First-principles data

sulvanite-type copper tantalum selenide, temperature: 300, bands: hse06, doping: 19 | r2SCAN's bands fitted to HSE06's (without spin-orbit coupling) | HSE06 band gap of the band structure used (negative for band overlap) 2.53 eV